DFT results

Within r²SCAN, rutile ZnF<sub>2</sub> [#136] (temperature: 300) is found to have a κ<sub>L</sub>,c(300 K) from DFT (r2SCAN) + phonon BTE of 9.28 W m-1 K-1. Ba3Sr3Sb2As4 [P-62m] was studied in r2SCAN+rVV10, where its hole effective mass in the ab plane equals 0.97 m_0 and its c-axis hole mass m<sub>h</sub>,c equals 0.47 m_0. Within GGA-PBEsol, alpha-PbO2-type MgH<sub>2</sub> (started as Pca21) (remark: doubtful) is found to have a directionally averaged linear coefficient of thermal expansion (CTE) at 300 K of 5.832 ×10⁻⁶ K⁻¹ and a mode-averaged Grüneisen parameter at T = 300 K of 0.426. Within r²SCAN, ordered Ta<sub>0.4</sub>Nb<sub>0.6</sub> [#69] is found to have an average volume per atom of 18.0 Å^3/atom. TiSi<sub>2</sub> (021) [Cmcm] grown on cubic La<sub>2</sub>Zr<sub>2</sub>O<sub>7</sub> (110) was studied in r2SCAN+rVV10 (remark: this method failed a lab check: work of separation), where its ideal work of separation equals 0.87 J/m^2. Within r²SCAN, Cu5Ge [Cmmm] is found to have an average on-site force constant of Cu of 99 N/m and an average on-site force constant of Ge of 108 N/m. Within r²SCAN, the (10-10) facet of Mo<sub>9</sub>Se<sub>11</sub> [#176] (outermost layer Se, subsurface 2 Se) is found to have a surface energy γ of 0.27 J/m^2. The Zn<sub>Ga</sub> defect in inverse spinel MgGa<sub>2</sub>O<sub>4</sub> [#74] (site 4e at 0 0.25 0.63) was studied in r2SCAN with HSE06 band edges (remark: further charges may be stable), where its zero-phonon line (ZPL) for electron capture at q = 0 equals 3.02 eV, its structural relaxation energy after a defect of charge 0 captures an electron equals 1.15 eV, its average phonon energy for electron capture in charge state 0 equals 60 meV, its Huang–Rhys factor (lower bound) for electron capture in the 0 charge state equals 19.4, its classical activation energy for non-radiative electron capture by a centre of charge 0 equals 0.76 eV and its PL peak position for radiative electron capture by the 0 charge state equals 1.87 eV. KAlSbH [#160] (-2% biaxial strain in the (0001) plane) was studied in vdW-DF3-opt1, where its computed E<sub>gap</sub> equals 1.58 eV. Within GGA-PBEsol, a slab cut parallel to the (110) plane of Ba<sub>2</sub>SrZn (about 8 Å thick, with La for the outermost Ba) is found to have an E<sub>vac</sub> − E<sub>F</sub> of 2.81 eV. Within r²SCAN, V<sub>3</sub>Mo<sub>3</sub>Ru [#11] is found to have a resistivity × MFP, worst axis of 12.1 ×10⁻¹⁶ Ω m². Within r²SCAN, Y2Rh5CuB2 [P4/mbm] is found to have a volume-normalised absorption cross-section of a small spherical particle in water over 400–700 nm of 16 μm²/μm³ and a volume-normalised absorption cross-section of a small spherical particle in water over 700–1350 nm of 4.5 μm²/μm³.